{"compound": "Pt", "method": "DFT (PBEsol)", "remark": "doubtful: the average over energy may be far from the value at the Fermi level itself, and can even change the other way", "C_P(T = 300 K) [J/(mol K)]": 25.78, "entropy (298.15 K) [J/(mol K)]": 40.87, "observed": "heat capacity = 25.4 J/(mol K) (fcc), standard entropy = 41.84 J/(mol K) (298 K)"}
{"compound": "Sr3Se2Te", "space_group": "P-3m1", "method": "DFT (PBEsol)", "C_P(T = 300 K) [J/(mol K)]": 148.80, "entropy (298.15 K) [J/(mol K)]": 255.48, "directionally averaged long-wavelength refractive index": 2.400, "optical birefringence (extraordinary minus ordinary)": -0.011}